Calculated properties

wolframite-type magnesium molybdate, point defect F_O, Wyckoff position 4g (0.28, 0.39, 0.06); r2SCAN with HSE06 band edges (remark: further charges may be stable); (+/0) defect level above the top of the valence band: 2.91 eV; (+/0) defect level below the bottom of the conduction band: 1.03 eV
tetragonal PTO (P4mm, no. 99), point defect Pb_i; HSE (remark: further charges may be stable); (4+/3+) defect level above the top of the valence band: 1.12 eV; (4+/3+) defect level below the bottom of the conduction band: 2.00 eV; (3+/2+) defect level above the top of the valence band: 1.37 eV; (3+/2+) defect level below the bottom of the conduction band: 1.76 eV